Calculated properties

Task: estimate the PET-OMat-S (machine-learned potential) result for hexagonal Ti2CSb in P63/mmc.
Answer: volume of the unit cell 120.8 Å³ and number of formula units Z 2

Q: What does HSE give for orthorhombic KAlH2 in Cmcm?
A: The cell volume V (Z = 4) is 312.8 Å³.

Q: What does HSE06+D3 give for orthorhombic sulfur dioxide in Aea2?
A: The unit cell volume is 217.4 Å³ and the number of atoms in the cell is 12.

Task: estimate the r²SCAN result for HfZrCuGe4 in Cmcm.
Answer: unit cell volume (Z = 4) 476.6 Å³ and volume per atom 17.02 Å³